PBEsol+DMFT predicts that B2NbW (space group P-1) has an electronic heat capacity coefficient γ of 4.188 mJ/(mol K²).